Simulation summary

1. Rb5InI6 (rubidium indium iodide) (space group C2/m, monoclinic): r²SCAN+rVV10 formation energy -1.50 eV per atom
2. La3Al2Sn4 intermetallic (space group C2/m, monoclinic): r2SCAN formation energy -0.63 eV per atom
3. Be2SiO4 (space group R-3): vdW-DF2 formation energy -3.05 eV per atom; vs lab value: formation enthalpy = -2117 kJ/mol, or -3.134 eV/atom (298 K)
4. ScZn12 intermetallic (space group I4/mmm, tetragonal): r2SCAN formation energy -0.16 eV per atom
5. BiIn2Te3 (space group Immm): r²SCAN+rVV10 formation energy -0.31 eV per atom
6. Au6SnSb2 (gold tin antimonide) (space group Fdd2, orthorhombic): r2SCAN formation energy 0.02 eV per atom
7. CuTa2S4 (copper tantalum sulfide) (space group P3m1, trigonal): r²SCAN+rVV10 formation energy -1.07 eV per atom
8. LaCu2BiO2S2 (space group P4mm, tetragonal): SevenNet-l3i5 (machine-learned potential) formation energy -1.37 eV per atom
9. Y2Co(SO4)2(TeO3)2 (space group P-1): r²SCAN+U formation energy -2.14 eV per atom
10. δ-YH2 (space group Fm-3m, cubic): HSEsol formation energy -0.85 eV per atom; vs lab value: formation enthalpy = -226 kJ/mol (from hydrogen-saturated metal and H2 gas, van't Hoff plot)
11. CaYPd2In4 (space group Amm2): r2SCAN formation energy -0.73 eV per atom
12. NaMg4As3 (sodium magnesium arsenide) (space group R-3m, rhombohedral): PET-MAD-S 1.6 (machine-learned potential) formation energy -0.79 eV per atom
13. Pd7SnSb2As2 (space group I4/mmm): r2SCAN formation energy -0.39 eV per atom
14. Ga12Al6Ge (gallium aluminum germanide) (space group R-3, rhombohedral): r2SCAN formation energy 0.12 eV per atom
15. GaPd6Te (gallium palladium telluride) (space group P4/mmm, tetragonal): LDA formation energy -0.35 eV per atom
16. CsBa2SnS4Cl (space group P21/c, monoclinic): HSE06+D3 formation energy -1.84 eV per atom